Computed values

According to r²SCAN, Bi3 La1 S6 [P2_1/m, No. 11] has a cell volume (20 atoms) of 531.6 Å³.
At the PET-OMAD-S (machine-learned potential) level, Cd3 Pd18 Ta2 Zn1 [I4mm, No. 107] shows a cell volume (48 atoms) of 725.1 Å³.
According to r2SCAN+rVV10, sulvanite copper niobium sulfide has a cell volume (8 atoms) of 161.0 Å³.
According to MS0, 2H-ScCuO2 [P63/mmc] has a cell volume (8 atoms) of 103.6 Å³.
At the GGA-PBEsol level, YPd2Sn2 [P4/nmm] shows a cell volume (10 atoms) of 211.4 Å³.
At the HSE level, columbite-type magnesium metavanadate shows a cell volume (Z = 4) of 361.1 Å³ and a volume per atom of 10.03 Å³.
According to r²SCAN, Hf2AgN [P63/mmc] has a cell volume of 128.5 Å³, a number of atoms in the cell of 8 and a volume per atom of 16.06 Å³.
At the SevenNet-l3i5 (machine-learned potential) level, Cd1 Li2 S1 Se2 Si1 Te1 [Cm, No. 8] shows a cell volume (Z = 2) of 403.2 Å³.
At the r2SCAN+rVV10 level, Ga2 Se1 Te2 [Imm2, No. 44] shows a cell volume of 293.3 Å³ and a number of formula units Z of 2.
According to GGA-PBEsol, Al2 Ga2 In1 Sb5 [Cc, No. 9] has a cell volume of 1199 Å³, a number of atoms in the cell of 40 and a volume per atom of 29.98 Å³.
At the r²SCAN level, Cu2 La1 Sn2 [P4/nmm, No. 129] shows a cell volume of 214.7 Å³ and a number of atoms in the cell of 10.
According to PBE0, Cs2SrMgBi2 [P-4m2] has a cell volume (6 atoms) of 266.1 Å³.
At the r2SCAN0 level, 1T-zirconium disulfide shows a cell volume of 71.82 Å³ and a number of formula units Z of 1.
According to EAM (force field), bcc gold has a cell volume (2 atoms) of 33.41 Å³.
According to r²SCAN, As2 Co1 Sc2 [P6_3/mmc, No. 194] has a cell volume (Z = 2) of 175.2 Å³.
According to vdW-DF-C09, In2 S1 Se1 [P2/m, No. 10] has a cell volume (8 atoms) of 223.5 Å³.